Simulation summary

PBEsol+DMFT predicts that orthorhombic Ni3Sb2 (space group Ibam) has an electronic heat capacity coefficient γ of 6.765 mJ/(mol K²).